crystal, space group, theory, remark, bulk over shear modulus, longitudinal sound speed [km/s], transverse sound speed [km/s], mean sound speed [km/s], Debye temperature [K], minimum lattice thermal conductivity [W/(m K)]
orthorhombic Y-Ir-Ga compound YIrGa, "Pnma, #62", DFT-r2SCAN, "metallic, and in good metals electrons carry most of the heat", 3.86, 4.18, 1.84, 2.07, 232, 0.62
orthorhombic HgCd2S3 (mercury cadmium sulfide), "Cmc21, #36", r2SCAN+rVV10, -, 4.18, 3.79, 1.62, 1.83, 185, 0.45
monoclinic Ca-La-Ni-Ga compound Ca2LaNi4Ga2, "C2/m, #12", DFT-r2SCAN, "metallic, and in good metals electrons carry most of the heat", 2.62, 4.39, 2.21, 2.47, 278, 0.70
orthorhombic Ti-Ta-Rh compound TiTaRh, "Cmcm, #63", DFT-r2SCAN, "metallic, and in good metals electrons carry most of the heat", 2.70, 5.13, 2.55, 2.87, 340, 0.90
tetragonal Zn-Ga-Al compound ZnGaAl2, "P4/mmm, #123", DFT-r2SCAN, "metallic, and in good metals electrons carry most of the heat", 3.31, 4.81, 2.23, 2.51, 298, 0.82
cubic Ni3VSe4 (nickel vanadium selenide), "P-43m, #215", DFT-r2SCAN, -, 1.94, 3.61, 2.00, 2.22, 244, 0.57
tetragonal Ni-Rh-Pt compound NiRhPt2, "P4/mmm, #123", DFT-r2SCAN, "metallic, and in good metals electrons carry most of the heat", 2.30, 4.83, 2.53, 2.83, 350, 0.95
tetragonal Na5GdMo4O16 (sodium gadolinium molybdenum oxide), "I41/a, #88", DFT-r2SCAN, -, 2.35, 4.60, 2.40, 2.68, 329, 0.89